Calculated properties

BaSrMgAsP (Cmc21) by r2SCAN with spin–orbit coupling -> intrinsic conductivity normalised by the relaxation time τ at 600 K 1.8e-05 ×10¹⁸ per Ω m s, intrinsic conductivity normalised by the relaxation time τ at 900 K 0.0022 ×10¹⁸ per Ω m s
SrPtGe3 (I4mm) by HSE06 with spin–orbit coupling -> ratio of a-axis electrical conductivity to relaxation time at 300 K without doping 510 ×10¹⁸ per Ω m s, ratio of a-axis electrical conductivity to relaxation time at 600 K without doping 520 ×10¹⁸ per Ω m s, ratio of a-axis electrical conductivity to relaxation time at 900 K without doping 520 ×10¹⁸ per Ω m s, intrinsic σ/τ along c at 300 K 370 ×10¹⁸ per Ω m s, intrinsic σ/τ along c at 600 K 370 ×10¹⁸ per Ω m s, intrinsic σ/τ along c at 900 K 370 ×10¹⁸ per Ω m s
CuGeAsS (R3m) by r2SCAN with spin–orbit coupling (remark: The undoped crystal's own electrons and holes change the coefficient by 10 μV/K or more up to 10²⁰ per cm³ at 300 K, up to 10²⁰ at 600 K and up to 10²¹ at 900 K, and the second set's often at heavier doping and lower temperature too. Those values, of which some even have their sign reversed, hang on the overlap, and on giving electrons and holes the same relaxation time. r2SCAN can close a real gap. HSE06 gives these bands a gap of 0.40 eV) -> ratio of a-axis electrical conductivity to relaxation time at 300 K without doping 5.3 ×10¹⁸ per Ω m s, ratio of a-axis electrical conductivity to relaxation time at 600 K without doping 12 ×10¹⁸ per Ω m s, ratio of a-axis electrical conductivity to relaxation time at 900 K without doping 21 ×10¹⁸ per Ω m s, intrinsic σ/τ along c at 300 K 3.5 ×10¹⁸ per Ω m s, intrinsic σ/τ along c at 600 K 7.5 ×10¹⁸ per Ω m s, intrinsic σ/τ along c at 900 K 12 ×10¹⁸ per Ω m s
GeSb2Te4 (R3m) by r2SCAN with spin–orbit coupling (remark: The undoped crystal's own electrons and holes change the coefficient by 10 μV/K or more up to 10¹⁹ per cm³ at 300 K, up to 10²⁰ at 600 K and up to 10²⁰ at 900 K, and the second set's often at heavier doping and lower temperature too. Those values hang on the overlap, and on giving electrons and holes the same relaxation time. r2SCAN can close a real gap. HSE06 gives these bands no gap) -> intrinsic conductivity normalised by the relaxation time τ at 300 K 3.4 ×10¹⁸ per Ω m s, intrinsic conductivity normalised by the relaxation time τ at 600 K 6.1 ×10¹⁸ per Ω m s, intrinsic conductivity normalised by the relaxation time τ at 900 K 9.8 ×10¹⁸ per Ω m s
Sr2CaAl2As4 (C2/m) by HSE06 with spin–orbit coupling -> intrinsic conductivity normalised by the relaxation time τ at 600 K 0.0034 ×10¹⁸ per Ω m s, intrinsic conductivity normalised by the relaxation time τ at 900 K 0.079 ×10¹⁸ per Ω m s
ordered CuIn0.5Al0.5Te2 (I-42m) by HSE06 with spin–orbit coupling -> ratio of a-axis electrical conductivity to relaxation time at 600 K without doping 0.00036 ×10¹⁸ per Ω m s, ratio of a-axis electrical conductivity to relaxation time at 900 K without doping 0.017 ×10¹⁸ per Ω m s, intrinsic σ/τ along c at 600 K 0.00029 ×10¹⁸ per Ω m s, intrinsic σ/τ along c at 900 K 0.013 ×10¹⁸ per Ω m s
Sc2Ir5SiB2 (P4/mbm) by HSE06 with spin–orbit coupling -> ratio of a-axis electrical conductivity to relaxation time at 300 K without doping 64 ×10¹⁸ per Ω m s, ratio of a-axis electrical conductivity to relaxation time at 600 K without doping 64 ×10¹⁸ per Ω m s, ratio of a-axis electrical conductivity to relaxation time at 900 K without doping 63 ×10¹⁸ per Ω m s, intrinsic σ/τ along c at 300 K 530 ×10¹⁸ per Ω m s, intrinsic σ/τ along c at 600 K 520 ×10¹⁸ per Ω m s, intrinsic σ/τ along c at 900 K 510 ×10¹⁸ per Ω m s
HgCd2Te3 (Cmc21) by r2SCAN with spin–orbit coupling (remark: The undoped crystal's own electrons and holes change the coefficient by 10 μV/K or more up to 10¹⁸ per cm³ at 600 K and up to 10¹⁹ at 900 K, and the second set's often at heavier doping and lower temperature too. Those values, of which some even have their sign reversed, hang on the gap, and on giving electrons and holes the same relaxation time. r2SCAN usually makes a gap too narrow. HSE06 gives these bands a gap of 0.76 eV) -> intrinsic σ/τ along c at 300 K 0.00018 ×10¹⁸ per Ω m s, intrinsic σ/τ along c at 600 K 0.039 ×10¹⁸ per Ω m s, intrinsic σ/τ along c at 900 K 0.29 ×10¹⁸ per Ω m s
SrGaAs (Pnma) by r2SCAN with spin–orbit coupling (remark: The undoped crystal's own electrons and holes change the coefficient by 10 μV/K or more up to 10²⁰ per cm³ at 300 K, up to 10²⁰ at 600 K and up to 10²⁰ at 900 K, and the second set's often at heavier doping and lower temperature too. Those values hang on the overlap, and on giving electrons and holes the same relaxation time. r2SCAN can close a real gap. HSE06 gives these bands no gap) -> intrinsic σ/τ along c at 300 K 10 ×10¹⁸ per Ω m s, intrinsic σ/τ along c at 600 K 14 ×10¹⁸ per Ω m s, intrinsic σ/τ along c at 900 K 19 ×10¹⁸ per Ω m s
hexagonal Rb3Sb by HSE06 with spin–orbit coupling -> intrinsic conductivity normalised by the relaxation time τ at 600 K 0.048 ×10¹⁸ per Ω m s, intrinsic conductivity normalised by the relaxation time τ at 900 K 0.51 ×10¹⁸ per Ω m s
MoSeS (P-3m1) by HSE06 with spin–orbit coupling -> intrinsic conductivity normalised by the relaxation time τ at 900 K 0.0047 ×10¹⁸ per Ω m s
ordered Hg0.5Cd0.5S (Pmn21) by r2SCAN with spin–orbit coupling (remark: The undoped crystal's own electrons and holes change the coefficient by 10 μV/K or more up to 10¹⁸ per cm³ at 600 K and up to 10¹⁹ at 900 K, and the second set's often at heavier doping and lower temperature too. Those values, of which some even have their sign reversed, hang on the gap, and on giving electrons and holes the same relaxation time. r2SCAN usually makes a gap too narrow. HSE06 gives these bands a gap of 1.25 eV) -> intrinsic conductivity normalised by the relaxation time τ at 600 K 0.0078 ×10¹⁸ per Ω m s, intrinsic conductivity normalised by the relaxation time τ at 900 K 0.12 ×10¹⁸ per Ω m s
IrGa3 (P42/mnm) by HSE06 with spin–orbit coupling -> ratio of a-axis electrical conductivity to relaxation time at 300 K without doping 1.8 ×10¹⁸ per Ω m s, ratio of a-axis electrical conductivity to relaxation time at 600 K without doping 3.6 ×10¹⁸ per Ω m s, ratio of a-axis electrical conductivity to relaxation time at 900 K without doping 6.0 ×10¹⁸ per Ω m s, intrinsic σ/τ along c at 300 K 3.4 ×10¹⁸ per Ω m s, intrinsic σ/τ along c at 600 K 7.5 ×10¹⁸ per Ω m s, intrinsic σ/τ along c at 900 K 13 ×10¹⁸ per Ω m s
TmAgSi (P-62m) by r2SCAN with spin–orbit coupling (remark: The undoped crystal's own electrons and holes change the coefficient by 10 μV/K or more up to 10²¹ per cm³ at 300 K, up to 10²¹ at 600 K and up to 10²¹ at 900 K, and the second set's often at heavier doping and lower temperature too. Those values, of which some even have their sign reversed, hang on the overlap, and on giving electrons and holes the same relaxation time. r2SCAN can close a real gap. In the DFT code and without spin-orbit coupling, HSE06 gives these bands no gap) -> ratio of a-axis electrical conductivity to relaxation time at 300 K without doping 26 ×10¹⁸ per Ω m s, ratio of a-axis electrical conductivity to relaxation time at 600 K without doping 28 ×10¹⁸ per Ω m s, ratio of a-axis electrical conductivity to relaxation time at 900 K without doping 31 ×10¹⁸ per Ω m s, intrinsic σ/τ along c at 300 K 75 ×10¹⁸ per Ω m s, intrinsic σ/τ along c at 600 K 82 ×10¹⁸ per Ω m s, intrinsic σ/τ along c at 900 K 91 ×10¹⁸ per Ω m s
K2AuP (Cmcm) by r2SCAN with spin–orbit coupling (remark: The undoped crystal's own electrons and holes change the coefficient by 10 μV/K or more up to 10¹⁹ per cm³ at 900 K, and the second set's often at heavier doping and lower temperature too. Those values hang on the gap, and on giving electrons and holes the same relaxation time. r2SCAN usually makes a gap too narrow. HSE06 gives these bands a gap of 1.41 eV) -> ratio of a-axis electrical conductivity to relaxation time at 600 K without doping 0.00017 ×10¹⁸ per Ω m s, ratio of a-axis electrical conductivity to relaxation time at 900 K without doping 0.0081 ×10¹⁸ per Ω m s, undoped conductivity σ along lattice vector b divided by scattering time τ at 600 K 0.00018 ×10¹⁸ per Ω m s, undoped conductivity σ along lattice vector b divided by scattering time τ at 900 K 0.0080 ×10¹⁸ per Ω m s, intrinsic σ/τ along c at 600 K 0.00091 ×10¹⁸ per Ω m s, intrinsic σ/τ along c at 900 K 0.049 ×10¹⁸ per Ω m s
La2AuP2O (C2/m) by r2SCAN with spin–orbit coupling (remark: The undoped crystal's own electrons and holes change the coefficient by 10 μV/K or more up to 10¹⁹ per cm³ at 300 K, up to 10²⁰ at 600 K and up to 10²⁰ at 900 K, and the second set's often at heavier doping and lower temperature too. Those values, of which some even have their sign reversed, hang on the gap, and on giving electrons and holes the same relaxation time. r2SCAN usually makes a gap too narrow. HSE06 gives these bands a gap of 0.18 eV) -> relaxation-time-normalized conductivity at 300 K (undoped, third-highest principal value) 0.61 ×10¹⁸ per Ω m s, relaxation-time-normalized conductivity at 600 K (undoped, third-highest principal value) 1.9 ×10¹⁸ per Ω m s, relaxation-time-normalized conductivity at 900 K (undoped, third-highest principal value) 3.2 ×10¹⁸ per Ω m s
KSe3 (C2) by r2SCAN with spin–orbit coupling (remark: The undoped crystal's own electrons and holes change the coefficient by 10 μV/K or more up to 10¹⁸ per cm³ at 600 K and up to 10¹⁹ at 900 K, and the second set's often at heavier doping and lower temperature too. Those values, of which some even have their sign reversed, hang on the gap, and on giving electrons and holes the same relaxation time. r2SCAN usually makes a gap too narrow. HSE06 gives these bands a gap of 1.12 eV) -> ratio of electrical conductivity to relaxation time along the highest-conductivity axis at 300 K without doping 1e-05 ×10¹⁸ per Ω m s, ratio of electrical conductivity to relaxation time along the highest-conductivity axis at 600 K without doping 0.017 ×10¹⁸ per Ω m s, ratio of electrical conductivity to relaxation time along the highest-conductivity axis at 900 K without doping 0.25 ×10¹⁸ per Ω m s, second-highest principal conductivity over scattering time at 300 K without doping 5.2e-06 ×10¹⁸ per Ω m s, second-highest principal conductivity over scattering time at 600 K without doping 0.0075 ×10¹⁸ per Ω m s, second-highest principal conductivity over scattering time at 900 K without doping 0.11 ×10¹⁸ per Ω m s
Cu2HgGeSeS3 (Cm) by HSE06 with spin–orbit coupling -> intrinsic conductivity normalised by the relaxation time τ at 600 K 0.00044 ×10¹⁸ per Ω m s, intrinsic conductivity normalised by the relaxation time τ at 900 K 0.018 ×10¹⁸ per Ω m s
SrRh2Ga2 (Fddd) by r2SCAN with spin–orbit coupling (remark: The undoped crystal's own electrons and holes change the coefficient by 10 μV/K or more up to 10¹⁹ per cm³ at 300 K, up to 10²⁰ at 600 K and up to 10²¹ at 900 K, and the second set's often at heavier doping and lower temperature too. Those values, of which some even have their sign reversed, hang on the gap, and on giving electrons and holes the same relaxation time. HSE06 gives these bands a gap of 0.05 eV) -> intrinsic σ/τ along c at 300 K 4.1 ×10¹⁸ per Ω m s, intrinsic σ/τ along c at 600 K 19 ×10¹⁸ per Ω m s, intrinsic σ/τ along c at 900 K 46 ×10¹⁸ per Ω m s
LaMgGa (P-62m) by HSE06 with spin–orbit coupling -> intrinsic conductivity normalised by the relaxation time τ at 300 K 22 ×10¹⁸ per Ω m s, intrinsic conductivity normalised by the relaxation time τ at 600 K 26 ×10¹⁸ per Ω m s, intrinsic conductivity normalised by the relaxation time τ at 900 K 33 ×10¹⁸ per Ω m s
SmCdGa (P-62m) by HSE06 -> ratio of a-axis electrical conductivity to relaxation time at 300 K without doping 31 ×10¹⁸ per Ω m s, ratio of a-axis electrical conductivity to relaxation time at 600 K without doping 31 ×10¹⁸ per Ω m s, ratio of a-axis electrical conductivity to relaxation time at 900 K without doping 33 ×10¹⁸ per Ω m s, intrinsic σ/τ along c at 300 K 120 ×10¹⁸ per Ω m s, intrinsic σ/τ along c at 600 K 120 ×10¹⁸ per Ω m s, intrinsic σ/τ along c at 900 K 120 ×10¹⁸ per Ω m s
Ag9GaS6 (P1) by r2SCAN with spin–orbit coupling (remark: The undoped crystal's own electrons and holes change the coefficient by 10 μV/K or more up to 10¹⁹ per cm³ at 600 K and up to 10²⁰ at 900 K, and the second set's often at heavier doping and lower temperature too. Those values, of which some even have their sign reversed, hang on the gap, and on giving electrons and holes the same relaxation time. r2SCAN usually makes a gap too narrow. HSE06 gives these bands a gap of 0.89 eV) -> intrinsic conductivity normalised by the relaxation time τ at 300 K 0.0018 ×10¹⁸ per Ω m s, intrinsic conductivity normalised by the relaxation time τ at 600 K 0.17 ×10¹⁸ per Ω m s, intrinsic conductivity normalised by the relaxation time τ at 900 K 0.93 ×10¹⁸ per Ω m s
ErAgGe (P-62m) by r2SCAN with spin–orbit coupling (remark: The undoped crystal's own electrons and holes change the coefficient by 10 μV/K or more up to 10²⁰ per cm³ at 300 K, up to 10²¹ at 600 K and up to 10²¹ at 900 K, and the second set's often at heavier doping and lower temperature too. Those values, of which some even have their sign reversed, hang on the overlap, and on giving electrons and holes the same relaxation time. r2SCAN can close a real gap. In the DFT code and without spin-orbit coupling, HSE06 gives these bands no gap) -> ratio of a-axis electrical conductivity to relaxation time at 300 K without doping 16 ×10¹⁸ per Ω m s, ratio of a-axis electrical conductivity to relaxation time at 600 K without doping 19 ×10¹⁸ per Ω m s, ratio of a-axis electrical conductivity to relaxation time at 900 K without doping 23 ×10¹⁸ per Ω m s, intrinsic σ/τ along c at 300 K 77 ×10¹⁸ per Ω m s, intrinsic σ/τ along c at 600 K 82 ×10¹⁸ per Ω m s, intrinsic σ/τ along c at 900 K 89 ×10¹⁸ per Ω m s
Nb2NiSe2S4 (C2/m) by HSE06 with spin–orbit coupling -> ratio of electrical conductivity to relaxation time along the highest-conductivity axis at 300 K without doping 220 ×10¹⁸ per Ω m s, ratio of electrical conductivity to relaxation time along the highest-conductivity axis at 600 K without doping 220 ×10¹⁸ per Ω m s, ratio of electrical conductivity to relaxation time along the highest-conductivity axis at 900 K without doping 220 ×10¹⁸ per Ω m s, second-highest principal conductivity over scattering time at 300 K without doping 30 ×10¹⁸ per Ω m s, second-highest principal conductivity over scattering time at 600 K without doping 29 ×10¹⁸ per Ω m s, second-highest principal conductivity over scattering time at 900 K without doping 28 ×10¹⁸ per Ω m s